First-principles data

| Formula | Space group | Method | Remark | Result |
|---|---|---|---|---|
| TlBiTi2O6 | I4mm | DFT-HSE06 | - | calculated direct band gap 3.01 eV |
| inverse spinel magnesium orthostannate | Imma | DFT-HSE06 | - | calculated direct band gap 4.48 eV; calculated Eg^SOC 4.48 eV |
| Lu2CBr2 | R-3m | HSE06+D3 | - | calculated direct band gap 1.80 eV; ρ 8.09 g cm⁻³ |
| LiSmO2 | C2/m | DFT-HSE06 | 4f levels left out | calculated direct band gap 3.93 eV |
| Na2DyScSe4 | R-3m | DFT-HSE06 | 4f levels left out | calculated direct band gap 3.03 eV |
| NaCuS | Pnma | DFT-HSE06 | - | calculated direct band gap 2.65 eV |
| NaAlS2 | I-42d | DFT-HSE06 | - | calculated direct band gap 4.77 eV |
| Co2As3S3 | R3 | DFT-HSE06 | - | calculated direct band gap 1.42 eV |